First-principles data

* Zr₆₅Cu₃₅ amorphous alloy (at.%): r²SCAN (remark: a learned potential made the glass; this method failed its lab check) thermal conductivity κ at 100 K 2.07 W m-1 K-1, thermal conductivity κ at 150 K 2.91 W m-1 K-1, thermal conductivity κ at 200 K 3.71 W m-1 K-1, thermal conductivity κ at 250 K 4.50 W m-1 K-1, thermal conductivity κ at 400 K 6.86 W m-1 K-1, thermal conductivity κ at 500 K 8.46 W m-1 K-1
* Zr₅₄Ti₂₄Ni₂₂ amorphous alloy (at.%): r²SCAN (remark: a learned potential made the glass; this method failed its lab check) thermal conductivity κ at 100 K 1.97 W m-1 K-1, thermal conductivity κ at 150 K 2.78 W m-1 K-1, thermal conductivity κ at 200 K 3.55 W m-1 K-1, thermal conductivity κ at 250 K 4.31 W m-1 K-1, thermal conductivity κ at 400 K 6.64 W m-1 K-1, thermal conductivity κ at 500 K 8.22 W m-1 K-1
* Mo₄₄Zn₁₈Al₁₂B₂₆ amorphous alloy (at.%): r²SCAN (remark: a learned potential made the glass; this method failed its lab check) thermal conductivity κ at 100 K 1.80 W m-1 K-1, thermal conductivity κ at 150 K 2.54 W m-1 K-1, thermal conductivity κ at 200 K 3.23 W m-1 K-1, thermal conductivity κ at 250 K 3.90 W m-1 K-1, thermal conductivity κ at 400 K 5.86 W m-1 K-1, thermal conductivity κ at 500 K 7.17 W m-1 K-1
* Ni₆₅Ta₃₀B₅ amorphous alloy (at.%): r²SCAN (remark: a learned potential made the glass; some cells are partly ordered; this method failed its lab check) thermal conductivity κ at 100 K 1.97 W m-1 K-1, thermal conductivity κ at 150 K 2.79 W m-1 K-1, thermal conductivity κ at 200 K 3.56 W m-1 K-1, thermal conductivity κ at 250 K 4.31 W m-1 K-1, thermal conductivity κ at 400 K 6.53 W m-1 K-1, thermal conductivity κ at 500 K 8.02 W m-1 K-1
* Ti₆₄Ni₃₆ amorphous alloy (at.%): r²SCAN (remark: a learned potential made the glass; this method failed its lab check) thermal conductivity κ at 600 K 8.40 W m-1 K-1